Simulation summary

According to r²SCAN, Pt2SnSi2 (#194) has a resistivity at 300 K (a) of 10 μΩ cm and a resistivity at 300 K (c) of 22 μΩ cm.
At the r²SCAN level, inverse Heusler Fe2CoSi shows an elastic constant (C11) of 301 GPa, an elastic constant (C12) of 176 GPa and an elastic constant (C44) of 166 GPa.
At the r2SCAN+rVV10 with HSE06 band edges level, tetragonal MgF2 (101) deposited on tetragonal SnO2 (100), coincidence cell 3 shows a valence offset (film less substrate) of -2.43 eV and a conduction offset (film less substrate) of 4.34 eV.
At the r²SCAN level, Y7Ru2Se2 (#44) shows a net moment of 0.10 μB/atom.
At the r2SCAN+U level, V4O5F7 (#1) shows an energy above hull of 28 meV/atom and a density of 3.46 g/cm³.
At the HSE06 + spin-orbit coupling level, ZnIn2Te4 (#111) shows a undoped Seebeck coefficient (a, 600 K) of -456 μV/K, a undoped Seebeck coefficient (a, 900 K) of -366 μV/K, a undoped Seebeck coefficient (c, 600 K) of -648 μV/K and a undoped Seebeck coefficient (c, 900 K) of -437 μV/K.
According to r²SCAN, Zr2TiPd4As4 (#6) has a bulk modulus of 136 GPa.
At the r2SCAN+rVV10 with HSE06 band edges level, Pmmn Cu3Sn(001) on Cmc21 SrBi2Ta2O9(110) (remark: this method failed a lab check: a barrier's change between two metals on one substrate) shows an electron barrier of 0.875 eV and a hole barrier of 2.86 eV.
According to HSE, CsAs3O8 (#15) has an energy of formation of -1.36 eV/atom.
According to r²SCAN, Ba3SrTa2O9 (P63/m) has a vibrational free energy (50 K) of 53 meV/atom, a vibrational free energy (100 K) of 49 meV/atom, a vibrational free energy (200 K) of 34 meV/atom, a vibrational free energy (298 K) of 9 meV/atom, a vibrational free energy (600 K) of -103 meV/atom and a vibrational free energy (1000 K) of -309 meV/atom.
According to r2SCAN + spin-orbit coupling, holes in Ca2SiB2O7 (P-421m) (remark: The holes are so heavy that they may hop rather than move in bands, which the calculation assumes) has a Seebeck coefficient at 600 K (doping 1e+18 per cm³) of 865 μV/K, a Seebeck coefficient at 600 K (doping 1e+19 per cm³) of 667 μV/K, a Seebeck coefficient at 600 K (doping 1e+20 per cm³) of 469 μV/K and a Seebeck coefficient at 600 K (doping 1e+21 per cm³) of 270 μV/K.
At the r²SCAN level, MgCuP (P-62m) shows an absorption of a small sphere in water (400 to 700 nm) of 4.6 μm²/μm³ and an absorption of a small sphere in water (700 to 1350 nm) of 0.28 μm²/μm³.
According to r2SCANh, TlPbGaF6 (P3) has a calculated smallest direct gap of 5.574 eV.
According to r2SCAN+rVV10, tetragonal FeS has a mean Bader charge (Fe) of 0.90 e and a mean Bader charge (S) of -0.90 e.
According to r²SCAN, anti-Ruddlesden-Popper Na4OI2 (remark: without LO-TO splitting) has a top optical phonon of 380 cm-1.
At the MVS level, the (100) surface of AuCuZn2 (Pmmn) (11.0 Å film) shows a density of states within about 0.2 eV of the Fermi level of 0.312 states/eV per atom.
According to r²SCAN, Li3SnSb3Te7 (#146) has an energy of formation of -0.47 eV/atom.
At the r²SCAN level, SrCu2Zn (#166) shows a quadrupole coupling size (Cu) of 32.9 MHz, a highest NQR line (Cu) of 16.4 MHz, a field gradient Vzz (Zn) of 8.21 ×10²¹ V/m², a field gradient's asymmetry (Zn) of 0.00, a quadrupole coupling size (Zn) of 24.2 MHz and a highest NQR line (Zn) of 7.27 MHz.
At the r²SCAN level, AlGe (#61) shows a net moment of 0.00 μB/atom.
According to r2SCAN with HSE06 band edges, N on Se's site in Ag2MgSiSe3S (Cm) (site 4b at 0.11 0.23 0.71, in the growth that favours it most) has a formation energy with Fermi level at valence band top (charge 0) of 3.20 eV and a formation energy with Fermi level at valence band top (charge -1) of 3.41 eV.
At the r²SCAN level, MnIrSi (#62) shows a calculated band gap of 0.00 eV.
At the HSE level, FeGa2Te4 (P-42m) (-3.6% uniaxial strain along [001]) (remark: not the ground state) shows a largest spin moment on one atom of 3.600 μB, an energy relative to the unstrained cell of 4.661 meV/atom and a uniaxial stress, positive in tension of -1.295 GPa.
According to r2SCAN+U, KNi2CoO6 (Cmcm) (element: Co) has a field gradient Vzz at Co of -0.97 10²¹ V/m², an asymmetry η of the gradient at Co of 0.43, a quadrupole coupling of ⁵⁹Co of 9.90 MHz and a frequency of ⁵⁹Co's highest NQR line of 2.08 MHz.
According to HSE, LaZrTa3O11 (P6322) has a calculated band gap of 5.28 eV.
At the r2SCAN+rVV10 level, fcc Pt (111) on rhombohedral Ti5Al2C3 (0001) shows a work of separation of 6.19 J/m², a shortest distance across of 2.46 Å and a contact potential of 0.963 eV.
According to r2SCAN+rVV10, Cs2CdCl3F (Immm) has an electron density of states mass of 0.49 m_e, an effective density of conduction states at 300 K of 8.7e+18 per cm³, a distance to the next conduction band of 2.02 eV, a hole mass of 2.6 m_e, a hole density of states mass of 6.0 m_e and an effective density of valence states at 300 K of 3.7e+20 per cm³.
According to r²SCAN, Y3Sc2Al3O12 garnet has a mean electron mass of 1.00 m_e.
At the r2SCAN+rVV10 with HSE06 band edges level, orthorhombic AlGaN2 (100) [wurtzite (11-20)] deposited on orthorhombic Ag2O3 (010) shows a valence offset (film less substrate) of -0.595 eV and a conduction offset (film less substrate) of 2.09 eV.
According to r²SCAN, V4AuC2As (#187) has an elastic constant (C11) of 334 GPa, an elastic constant (C12) of 125 GPa, an elastic constant (C33) of 309 GPa and an elastic constant (C44) of 87.5 GPa.
According to r²SCAN, the (10-13) surface of HfTa2B6 (P6/mmm) has a surface energy of 2.02 J/m2.
At the r2SCAN+rVV10 level, amorphous 28.6Nb2O5–42.9HfO2–14.3La2O3–14.3TiO2 (mol%) (remark: a learned potential made the glass) shows a Cahill-Pohl minimum thermal conductivity at 300 K of 0.85 W/(m K), a Cahill-Pohl minimum thermal conductivity at high temperature of 0.94 W/(m K), a longitudinal speed of sound of 4.76 km/s and a transverse speed of sound of 2.41 km/s.
According to r2SCAN+rVV10, Pm-3m MgAg(100) on F-43m BN(110) (remark: this method failed a lab check: work of separation) has a work of separation of 0.822 J/m².